CsAmTe4 (P4/nbm)
functional: HSE06 hybrid DFT
calculated band gap: 0.25 eV

Cs₃La(N₃)₆ (P-1)
functional: r2SCAN meta-GGA
calculated band gap: 4.07 eV